Calculated properties

## SrPS4 [P-1]
r2SCAN+rVV10 results
unit cell volume: 297.6 Å³
number of atoms in the cell: 12

## Ba4BeHgAs4 [C2/m]
r2SCAN+rVV10 results
volume of the unit cell (Z = 2): 689.4 Å³

## NiCr2Se2S2 [C2/m]
r2SCAN+rVV10 results
cell volume V: 244.3 Å³
number of atoms in the cell: 14

## L11 CoPt [R-3m]
DFT (PBE) results
conventional cell volume (hexagonal axes): 81.63 Å³
number of formula units Z: 3

## ZrWMo2N4 [P2/m]
AM05 results
volume of the conventional unit cell (Z = 1): 82.52 Å³
volume per atom: 10.31 Å³

## Sn3Pb3Si2 [P3m1]
DFT-LDA results
unit cell volume (8 atoms): 245.0 Å³
volume per atom: 30.62 Å³

## LaGeAl [P63/mmc]
HSE06 hybrid DFT results
unit cell volume (6 atoms): 140.5 Å³
volume per atom: 23.41 Å³

## WTiSiGe3 [C2]
GAM results
remark: doubtful: it relaxed to a cell whose proportions differ from the given one's by over 8%
unit cell volume: 170.4 Å³
number of formula units Z: 2

## La2MgGe2 [P4/mbm]
r2SCAN meta-GGA results
unit-cell volume (10 atoms): 261.5 Å³

## NiGaO3 [P63/mmc]
HSE06 hybrid DFT results
volume of the conventional unit cell: 99.93 Å³
number of atoms in the cell: 10
volume per atom: 9.993 Å³

## D024 TiPd3
EAM (force field) results
volume of the conventional unit cell (16 atoms): 252.2 Å³

## CoAlO3 [R-3]
DFT (PBEsol) results
volume of the unit cell (hexagonal axes, 30 atoms): 255.0 Å³
volume per atom: 8.499 Å³

## NaLaHf2O6 [P4/mmm]
MACE-MPA-0 (machine-learned potential) results
unit-cell volume: 138.4 Å³
number of formula units Z: 1
volume per atom: 13.84 Å³

## RbAgHfSe3 [Cmcm]
r2SCAN+rVV10 results
cell volume V (24 atoms): 621.6 Å³
volume per atom: 25.90 Å³

## Al2Mo4O9 [P-3c1]
r2SCAN+U results
volume of the conventional unit cell: 321.9 Å³
number of atoms in the cell: 30

## SrB2O3F2 [P212121]
r2SCAN meta-GGA results
volume of the unit cell (Z = 4): 317.1 Å³